First-principles data

Calculations on TaMn2Al [No. 225] with GGA-PBEsol yield a volume of the conventional unit cell of 208.3 Å³ and a number of atoms in the cell of 16.
With GGA-PBE, we obtain for zinc selenide a volume of the conventional unit cell (Z = 4) of 188.1 Å³ and a volume per atom of 23.52 Å³.
With GGA-PBEsol, we obtain for Ca2OF2 [No. 164] a volume of the conventional unit cell of 67.44 Å³, a number of formula units Z of 1 and a volume per atom of 13.49 Å³.
With PET-OMat-S (machine-learned potential), we obtain for TaNbPt4 [No. 65] a volume of the conventional unit cell of 197.9 Å³, a number of formula units Z of 2 and a volume per atom of 16.50 Å³.
Calculations on CuMg2As2O8 [P-1] with GGA-PBEsol yield a volume of the conventional unit cell of 156.5 Å³ and a number of atoms in the cell of 13.
Calculations on NbCu2Zn3 [No. 123] with PET-OMat-S (machine-learned potential) yield a volume of the conventional unit cell (Z = 1) of 84.43 Å³.
Calculations on ScBSe3 [No. 167] with GGA-PBEsol yield a volume of the conventional unit cell (hexagonal axes) of 654.8 Å³, a number of formula units Z of 6 and a volume per atom of 21.83 Å³.
With HSE, we obtain for germylsodium [No. 160] a volume of the conventional unit cell (hexagonal axes) of 258.4 Å³, a number of formula units Z of 3 and a volume per atom of 17.23 Å³.
Calculations on RuCu4Al10 [R-3m] with GGA-PBEsol yield a volume of the conventional unit cell (hexagonal axes, Z = 3) of 715.3 Å³.
Calculations on Cs2GeSnI6 [No. 83] with GGA-PBEsol yield a volume of the conventional unit cell of 427.5 Å³ and a number of formula units Z of 1.
With rev-vdW-DF2, we obtain for Zn2Ga2S2Se3 [No. 164] a volume of the conventional unit cell of 193.8 Å³ and a number of atoms in the cell of 9.
Calculations on Na2MgZnAs2 [P-4m2] with DFT-LDA yield a volume of the conventional unit cell of 121.3 Å³ and a number of atoms in the cell of 6.
With GGA-PBEsol, we obtain for InGa2Al3As2P4 [No. 1] a volume of the conventional unit cell (12 atoms) of 262.1 Å³.
With EAM (force field), we obtain for FePtNi2 [Pmmm] a volume of the conventional unit cell (Z = 1) of 46.14 Å³ and a volume per atom of 11.53 Å³.
With PBE+D3, we obtain for caesium sulfide [No. 194] a volume of the conventional unit cell of 240.3 Å³, a number of atoms in the cell of 6 and a volume per atom of 40.06 Å³.
Calculations on hafnium ditelluride [No. 186] with DFT-LDA yield a volume of the conventional unit cell (Z = 2) of 168.8 Å³.